manganese indium chromium sulfide (Mn2InCrS6) in C2/m by r2SCAN+rVV10 → total magnetic moment 0.00 μB per formula unit
YbNiAl2 in Cmcm by DFT-r2SCAN → total spin moment 0.00 μB/formula unit
Cs3As2Cl9 in Pnma by r2SCAN+rVV10 → magnetic moment per formula unit 0.00 μB
dicobalt boride in I4/mcm by DFT-PBEsol → magnetic moment per formula unit 1.80 μB
L12 AlCu3 by DFT-r2SCAN → total spin moment per formula unit 0.00 μB
silver gold iodide (Ag3AuI4) in P-43m by r2SCAN+rVV10 → total spin moment 0.00 μB/formula unit
iron cobalt nickel silicide (Fe6Co2NiSi3) in Imm2 by SOGGA11 (remark: another spin order may be lower) → net moment 15.13 μB/formula unit
HfRuCrN3 in I4mm by DFT-PBEsol (remark: another spin order may be lower) → total magnetic moment per formula unit 2.41 μB
hafnium manganese germanide (HfMnGe) in P-62m by DFT-PBEsol (remark: doubtful: two programs disagree under PBEsol) → total magnetic moment 2.03 μB/formula unit
In4Zn7PbAg4Te16 in I-4 by HSEsol → net magnetic moment 0.00 μB/formula unit
Mg3Bi7 intermetallic in R-3m by r2SCAN+rVV10 → net moment per formula unit 0.00 μB
NbTcO6 in R3 by r2SCAN+rVV10 → magnetic moment 0.00 μB/formula unit
GaGeSe in R-3m by DFT-r2SCAN → magnetic moment 0.00 μB per formula unit
NiCoV4O12 in P1 by r2SCAN+U → magnetic moment 5.00 μB per formula unit
potassium strontium orthovanadate in Pnma by DFT-r2SCAN → M_tot 0.00 μB per formula unit
Ti12InMg3N12S6 in P-31m by DFT-r2SCAN → net magnetic moment per f.u. 0.00 μ_B
La2ThScNi4 in Pmm2 by DFT-r2SCAN → total magnetic moment 0.00 μB/formula unit
SmZrSn in P4/nmm by DFT-r2SCAN (remark: 4f moments left out) → total magnetic moment per formula unit 0.32 μB
Mn3Si in Fm-3m by optB88-vdW (remark: in its own antiferromagnetic order) → M_tot 0.00 μB per formula unit
praseodymium magnesium palladium germanide (PrMg2PdGe) in I4/mmm by DFT-r2SCAN (remark: 4f moments left out) → magnetic moment 0.22 μB/formula unit
scandium cadmium manganese oxide (ScCd3MnO6) in R-3c by PBE+U (remark: another spin order may be lower) → net moment per formula unit 3.98 μB
CrGe in P213 by DFT-r2SCAN → magnetic moment 0.00 μB/formula unit
Ni16Si31B in I-43m by DFT-r2SCAN → total spin moment per formula unit 0.00 μB
Mn2Fe2PdPt intermetallic in P2/m by DFT-PBEsol (remark: not the ground state) → net moment per formula unit 12.50 μB
cobaltous carbonate in R-3c by r2SCAN+U (remark: in its own antiferromagnetic order) → total spin moment 0.00 μB/formula unit
strontium indium tin bromide (SrInSnBr5) in P2_1/c by r2SCAN+rVV10 → total spin moment per formula unit 0.00 μB
discandium carbide in P-3m1 by r2SCAN+D4 → net magnetic moment per f.u. 0.00 μ_B
zircon-type cerium(III) vanadate by PBE+D3 → magnetic moment 1.00 μB/formula unit
cesium rubidium vanadium fluoride (Cs2RbV2F9) in P6_3/mmc by DFT-r2SCAN (remark: another spin order may be lower) → magnetic moment 4.00 μB per formula unit
TlCdCrBr6 in P312 by r2SCAN+SOC (remark: another spin order may be lower) → net magnetic moment 3.00 μB per formula unit
quartz-type germanium(IV) oxide by r2SCAN+rVV10 → M_tot 0.00 μB per formula unit
V2BaH5O in I4_1md by DFT-r2SCAN → net moment 0.00 μB/formula unit